Task: estimate the OFR2 result for Al₃In₃P₂Bi₃Sb (space group Pmm2, no. 25).
Answer: cell volume V (12 atoms) 355.5 Å³

Q: What does PET-OMAD-S (machine-learned potential) give for Al₂InP₃ (space group Imm2, no. 44)?
A: The cell volume V (Z = 2) is 263.3 Å³.

Q: What does PET-OMAD-S (machine-learned potential) give for AlGa₂In₃Sb₆ (space group C222, no. 21)?
A: The cell volume V is 758.0 Å³ and the number of atoms in the cell is 24.

Task: estimate the optB88-vdW result for AgPt₄Ca (space group F4̄3m, no. 216).
Answer: cell volume V (Z = 4) 437.7 Å³